Simulation summary

At the r2SCAN meta-GGA level, hexagonal Mg₄Ga₃ [P6₃/m, #176] shows a permittivity at 633 nm (ε1) of -38 and a permittivity at 633 nm (ε2) of 21. According to SevenNet-0+D3(BJ) (machine-learned potential), triclinic Al₃Ga₅C₂O₈ [P1, #1] has an energy of formation of -1.73 eV per atom. According to HSE06 hybrid DFT, rhombohedral Sc₃In₂Al₂N₇ [R3̄m, #166] has a calculated band gap of 1.75 eV. According to r2SCAN meta-GGA, orthorhombic Sc₃Zr₂In [Pmc2₁, #26] has a nearest neighbours (Sc–In) of 3.08 Å, a nearest neighbours (Sc–Zr) of 3.09 Å and a nearest neighbours (Zr–Zr) of 3.14 Å.